First-principles data

Crystal & Symmetry & Theory & Result \\
\hline
CuAu$_{2}$ & I4/mmm & MACE-MPA-0 (machine-learned potential) & unit cell volume (Z = 2) 96.79 Å³ \\
Ni$_{2}$KS$_{2}$ & I4/mmm & DFT (r2SCAN) & unit cell volume 180.2 Å³; number of formula units Z 2 \\